Calculated properties

According to r2SCAN meta-GGA, the (110) surface of RaGeF6 [#216] has a surface IP of 9.48 eV.